{"formula": "IrBO₃", "sg": "R3̄c, no. 167", "case": "temperature: 300", "xc": "Boltzmann equation in the hybrid HSE06", "mean lattice thermal conductivity at 300 K by the Boltzmann equation in HSE06 [W/(m K)]": 84.42, "lattice thermal conductivity in its worst direction at 300 K by the Boltzmann equation in HSE06 [W/(m K)]": 77.65, "ratio of the best direction's lattice thermal conductivity to the worst's at 300 K by the Boltzmann equation in HSE06": 1.13, "mean width of the phonons, as a share of their frequency, at 300 K by the Boltzmann equation in HSE06 [%]": 0.48, "share of the lattice thermal conductivity that is tunnelling between modes at 300 K by the Boltzmann equation in HSE06 [%]": 0.35}